DFT results

[DFT-PBE] hexagonal ErPdSn (P-62m): mass per unit volume = 10.04 g/cm3, formation energy with respect to competing phases = -98 meV per atom, electronic density of states at the Fermi level N(EF) = 0.41 per eV per atom
[DFT-r2SCAN] orthorhombic Y2CoGe4 (Amm2): mass per unit volume = 6.53 g/cm3, energy of cohesion = 4.72 eV per atom, electronic density of states at the Fermi level N(EF) = 0.44 per eV per atom
[DFT-r2SCAN] monoclinic Cs2Na3(CN2)2(N3) (Cm): mass per unit volume = 3.09 g/cm3, formation energy with respect to competing phases = 43 meV per atom, energy of cohesion = 4.23 eV per atom
[r²SCAN+D4] rhombohedral CuI3 (R-3m): mass per unit volume = 4.84 g/cm3, formation energy with respect to competing phases = 163 meV per atom, electronic density of states at the Fermi level N(EF) = 0.19 per eV per atom
[r²SCAN+rVV10] tetragonal LiTlO2 (I41/amd): mass per unit volume = 8.59 g/cm3, formation energy with respect to competing phases = 28 meV per atom, energy of cohesion = 3.71 eV per atom
[DFT-r2SCAN] cubic CaGdAu2 (Fm-3m): mass per unit volume = 10.49 g/cm3, formation energy with respect to competing phases = 31 meV per atom, energy of cohesion = 4.07 eV per atom, electronic density of states at the Fermi level N(EF) = 0.61 per eV per atom
[DFT-r2SCAN] HfN (P63/mmc): mass per unit volume = 13.76 g/cm3, energy of cohesion = 7.44 eV per atom, electronic density of states at the Fermi level N(EF) = 0.22 per eV per atom; vs experiment: HfN (cubic, Fm-3m): cohesive energy 7.57 eV per atom (atomization energy from thermochemical data at 298 K); HfN (fcc, Fm-3m): density 13.84 g/cm³ (theoretical density)
[r²SCAN+U+rVV10] monoclinic ferrous chloride (FeCl2) (C2/m): mass per unit volume = 3.26 g/cm3, formation energy with respect to competing phases = -265 meV per atom; vs experiment: FeCl2 (lawrencite, R-3m): density 3.162 g/cm³